DFT results

We ran DFT-HSE06 on MgBeSi₂Sb₄ in I4̄ and found that its volume is 27 Å^3/atom. We ran DFT-r2SCAN on Sr2AuGe2 in C2/m and found that its shear modulus is 29.2 GPa, its elastic modulus (E) is 72.6 GPa, its Poisson's coefficient ν is 0.24, its D_calc is 6.46 g/cm3, its incompressibility K is 44.2 GPa and its universal anisotropic index is 0.72. We ran DFT-HSE06 on a defect pair of a substitutional Ca impurity at the Ga site and a substitutional P impurity at the N site in GaN (gallium nitride) (remark: Ca_Ga–P_N(+5) can rearrange into a lower defect; Ca_Ga–P_N(+5) may not be converged; Ca_Ga–P_N can rearrange into a lower defect) and found that its binding energy (isolated defects minus complex) for Ca_Ga• + P_N• + 3 h⁺ ⇌ (Ca_Ga–P_N)••••• is 2.86 eV. We ran DFT-r2SCAN on Sr₂AcReO₆ (strontium actinium rhenium oxide) in P1̄ and found that its formation enthalpy is -2.7 eV atom⁻¹.